We ran r2SCAN+rVV10 on Rb5TlS4 (Pmmn) and found that its formation enthalpy is -1.07 eV/atom.
We ran WC on CsRbVF2Br4 (I-4m2) (remark: doubtful: it includes the strain energy of another functional's geometry) and found that its formation enthalpy is -1.93 eV/atom.
We ran HSE06 on WTi5N3 (P3m1) and found that its formation enthalpy is -1.12 eV/atom.
We ran PBEsol on TmAu2 (I4/mmm) and found that its formation enthalpy is -0.91 eV/atom.
We ran r²SCAN on NaPaTiO5 (C2/c) and found that its formation enthalpy is -3.29 eV/atom.
When Hf2TaTe6 (C2/m) is calculated with rVV10, the formation enthalpy is -0.56 eV/atom.
When CuVF4 (P21) is calculated with r2SCAN+U, the formation enthalpy is -2.45 eV/atom.
When Ba2SiTeSe3 (P2_1/m) is calculated with SevenNet-l3i5+D3(BJ) (machine-learned potential), the formation enthalpy is -1.41 eV/atom.
When MgHf (R-3m) is calculated with r²SCAN, the formation enthalpy is 0.03 eV/atom.
When Pt5IrGe3 (Amm2) is calculated with PET-OMat-S (machine-learned potential), the formation enthalpy is -0.30 eV/atom.
When HfTaSe4 (P-3m1) is calculated with rVV10, the formation enthalpy is -0.97 eV/atom.
When HfPd12Au6 (R-3) is calculated with r²SCAN, the formation enthalpy is -0.28 eV/atom.
We ran r²SCAN on CaYbCo4Ge4 (Cmmm) (remark: doubtful) and found that its formation enthalpy is -0.45 eV/atom.
When Ti2NbIn (P4/mmm) is calculated with r²SCAN, the formation enthalpy is -0.20 eV/atom.
We ran r²SCAN on Ca3ZnSc3S8 (R-3m) and found that its formation enthalpy is -2.06 eV/atom.
We ran LDA on SrPdAlSi2 (I-4m2) and found that its formation enthalpy is -0.66 eV/atom.
We ran r2SCAN+U on Na4MnTeO6 (C2) and found that its formation enthalpy is -1.84 eV/atom.
When D022-MgAl3 is calculated with r²SCAN, the formation enthalpy is 0.02 eV/atom.
When a statistically disordered mixed crystal of Ba1.9Sr1.1V2O8 (R-3m) is calculated with r²SCAN, the formation enthalpy is -3.13 eV/atom.
We ran rev-vdW-DF2 on Ga4Se3S (P3m1) and found that its formation enthalpy is -0.60 eV/atom.
When Cs2Rb2AuBr3 (Cmmm) is calculated with r²SCAN, the formation enthalpy is -1.63 eV/atom.
We ran PBEsol on AgCu2I4 (P-42m) and found that its formation enthalpy is -0.34 eV/atom.
We ran r²SCAN on Mn2FeCo (P4mm) and found that its formation enthalpy is -0.13 eV/atom.
When Nb15SnC8 (Cm) is calculated with r²SCAN, the formation enthalpy is -0.47 eV/atom.